First-principles data

At the r2SCAN+U+rVV10 level, FeTiSnO6 (P2/m) shows a unit-cell volume of 835.9 Å³ and a number of atoms in the cell of 72.
At the r2SCAN+U level, Fe11O16 (P6_3mc) shows a conventional cell volume of 581.0 Å³ and a number of formula units Z of 2.
At the r2SCAN level, Ba3CS (P4/nmm) shows a unit cell volume of 1635 Å³ and a number of formula units Z of 8.
According to PET-MAD-S 1.6 (machine-learned potential), Zr3Si3N8 (R3) has a unit cell volume (hexagonal axes) of 491.7 Å³ and a number of atoms in the cell of 42.
At the r2SCAN level, Ge5Si (P2_1) shows a unit-cell volume of 244.9 Å³ and a number of atoms in the cell of 12.
According to BEEF-vdW, Mg4Nb4FeRu3Ni4 (P-43m) has a volume of the conventional unit cell (16 atoms) of 236.4 Å³.
At the PBE level, CrZrSi (P4/nmm) shows a conventional cell volume (Z = 2) of 96.24 Å³.
According to SevenNet-l3i5 (machine-learned potential), Ru3TaTi2 (P4/mmm) has a unit-cell volume (6 atoms) of 91.06 Å³.